Within DFT-r2SCAN, CaAlSiN3 in Cc is found to have a volume of the unit cell of 276.5 Å³ and a number of atoms in the cell of 24.
Within DFT-r2SCAN, Zn4Se2STe in I-42m is found to have a volume of the conventional unit cell (16 atoms) of 368.3 Å³ and a volume per atom of 23.02 Å³.